{"formula": "RbMnThS3", "sg": "Cmcm", "xc": "r2SCAN+rVV10", "computed whole band gap of the insulating spin [eV]": 2.09}
{"formula": "Cu2NiPt6", "sg": "Fmmm", "xc": "r2SCAN+SOC", "magnetic anisotropy constant [MJ/m³]": 1.65, "magnetic anisotropy energy [meV per magnetic atom]": 1.3}
{"formula": "CdPbSe4Sn2", "sg": "Imma", "xc": "PET-MAD-S 1.6 (machine-learned potential)", "transverse speed of sound in a polycrystal [km/s]": 1.887, "elastic Debye temperature [K]": 209.6}
{"formula": "BiInO4", "sg": "P2/c", "xc": "r²SCAN", "volume [Å³/atom]": 13}